r²SCAN gives Ba2Au5Zn5 [Pmmm] a reflectivity (450 nm) of 62 %, a reflectivity (550 nm) of 71 %, a reflectivity (633 nm) of 74 % and a reflectivity (650 nm) of 74 %.
r²SCAN predicts that ordered La<sub>2</sub>NBr<sub>0.5</sub>Cl<sub>0.5</sub> [P-6m2, No. 187] has a reflectivity (450 nm) of 8 %, a reflectivity (550 nm) of 54 %, a reflectivity (633 nm) of 61 % and a reflectivity (650 nm) of 62 %.
r²SCAN gives Nb2Ni9Al [P4/mmm] a reflectivity (450 nm) of 62 %, a reflectivity (550 nm) of 63 %, a reflectivity (633 nm) of 63 % and a reflectivity (650 nm) of 63 %.
r2SCAN+rVV10 gives Sc5SbTe4 [Immm] a reflectivity (450 nm) of 29 %, a reflectivity (550 nm) of 25 %, a reflectivity (633 nm) of 25 % and a reflectivity (650 nm) of 25 %.